{"formula": "Cd3Al3Bi3SeS2", "sg": "Cm", "case": "constrained to the Cd3Ga3Bi3SeS2 lattice", "xc": "PET-OMat-S (machine-learned potential)", "remark": "without LO-TO splitting", "highest zone-center phonon [cm-1]": 379}
{"formula": "Cs2LiRuCl6", "sg": "P-3m1", "xc": "r²SCAN+rVV10", "remark": "without LO-TO splitting", "highest zone-center phonon [cm-1]": 352}
{"formula": "Ag2HgGeS2Te2", "sg": "C2", "case": "-3% strain applied along the [010] axis", "xc": "MACE-MPA-0 (machine-learned potential)", "remark": "without LO-TO splitting", "highest zone-center phonon [cm-1]": 303}
{"formula": "B2 ScRh", "sg": "Pm-3m", "xc": "r2SCAN meta-GGA", "remark": "without LO-TO splitting", "highest zone-center phonon [cm-1]": 195}
{"formula": "CaMg5P4", "sg": "P-3m1", "case": "+2.4% biaxial strain in the (0001) plane", "xc": "r2SCAN meta-GGA", "remark": "without LO-TO splitting", "highest zone-center phonon [cm-1]": 355}
{"formula": "Cu2CdSiS2Te2", "sg": "C2", "xc": "r2SCAN meta-GGA", "remark": "without LO-TO splitting", "highest zone-center phonon [cm-1]": 464}
{"formula": "silver hexathiohypodiphosphate", "sg": "Imm2", "xc": "HSE06 hybrid DFT", "remark": "without LO-TO splitting", "highest zone-center phonon [cm-1]": 518}
{"formula": "AgAl5Se8", "sg": "P-42m", "xc": "r²SCAN+rVV10", "remark": "without LO-TO splitting", "highest zone-center phonon [cm-1]": 429}
{"formula": "monoclinic AlNbO4", "sg": "C2/m", "xc": "HSE06 hybrid DFT", "remark": "without LO-TO splitting", "highest zone-center phonon [cm-1]": 953}
{"formula": "GaGeSe3", "sg": "P-31m", "xc": "r²SCAN+rVV10", "remark": "without LO-TO splitting", "highest zone-center phonon [cm-1]": 322}
{"formula": "MnCr2TeO8", "sg": "Cmmm", "xc": "r²SCAN+U", "remark": "without LO-TO splitting", "highest zone-center phonon [cm-1]": 780}
{"formula": "YCuP2", "sg": "I-4m2", "xc": "SevenNet-0 (machine-learned potential)", "remark": "without LO-TO splitting", "highest zone-center phonon [cm-1]": 395}
{"formula": "AlCrO3", "sg": "R-3", "xc": "r²SCAN+U", "remark": "without LO-TO splitting", "highest zone-center phonon [cm-1]": 738}
{"formula": "K2LiCoH6", "sg": "P-3m1", "xc": "r2SCAN meta-GGA", "remark": "without LO-TO splitting", "highest zone-center phonon [cm-1]": 1755}
{"formula": "BaLa2Ni", "sg": "R3m", "xc": "DFT (PBEsol)", "remark": "without LO-TO splitting", "highest zone-center phonon [cm-1]": 149}
{"formula": "Mg3Sn2ZnO6", "sg": "Pm", "xc": "rVV10", "remark": "without LO-TO splitting", "highest zone-center phonon [cm-1]": 525}